Simulation summary

## rocksalt KCl
PET-OMAD-S (machine-learned potential) results
volume of the conventional unit cell: 243.2 Å³
number of atoms in the cell: 8

## Cu<sub>2</sub>ZnPbS<sub>4</sub> in I-4
DFT (r2SCAN) results
unit cell volume (Z = 2): 330.0 Å³

## BaCa<sub>4</sub>Se<sub>5</sub> in C2/m
r2SCAN+rVV10 results
conventional cell volume: 556.0 Å³
number of formula units Z: 2
volume per atom: 27.80 Å³

## MoRuNi in C2/m
PET-OMat-S (machine-learned potential) results
volume of the unit cell: 162.5 Å³
number of atoms in the cell: 12

## Cd4Zn3S2Se5 in R3m
PET-OMat-S (machine-learned potential) results
unit cell volume (hexagonal axes): 883.3 Å³
number of formula units Z: 3

## Cu2HgGeSe2Te2 in C2
MACE-MPA-0 (machine-learned potential) results
volume of the conventional unit cell: 431.3 Å³
number of atoms in the cell: 16

## YAl<sub>2</sub>In<sub>3</sub>Te<sub>6</sub> in C2/m
PET-OMAD-S (machine-learned potential) results
unit-cell volume: 691.4 Å³
number of atoms in the cell: 24
volume per atom: 28.81 Å³

## MgAg<sub>2</sub>SiSe<sub>4</sub> in I-4
DFT (r2SCAN) results
unit-cell volume (Z = 2): 402.1 Å³

## TiV<sub>2</sub>Si<sub>2</sub> in P4/mbm
DFT-PBEsol results
cell volume V (10 atoms): 133.7 Å³
volume per atom: 13.37 Å³

## Tb<sub>7</sub>Cr<sub>4</sub>B<sub>9</sub> in C2/m
DFT-PBE results
unit cell volume: 699.2 Å³
number of atoms in the cell: 40

## Ni<sub>3</sub>Ag in Pmm2
DFT-PBEsol results
unit-cell volume: 48.19 Å³
number of formula units Z: 1

## In<sub>2</sub>AsPS<sub>6</sub> in Imm2
DFT (r2SCAN) results
unit-cell volume (Z = 2): 510.2 Å³

## MnAsSe in Pmn2<sub>1</sub>
DFT (r2SCAN) results
conventional cell volume: 123.1 Å³
number of atoms in the cell: 6

## W<sub>2</sub>Fe<sub>3</sub>As in P6<sub>3</sub>/mmc
DFT-PBEsol results
unit-cell volume: 147.7 Å³
number of atoms in the cell: 12

## Ca3Rh3Si2 in Pnma
DFT (r2SCAN) results
cell volume: 633.0 Å³
number of atoms in the cell: 32
volume per atom: 19.78 Å³

## Hf<sub>3</sub>S<sub>5</sub>Te in P3m1
vdW-DF3-opt1 results
unit-cell volume: 205.9 Å³
number of atoms in the cell: 9
volume per atom: 22.88 Å³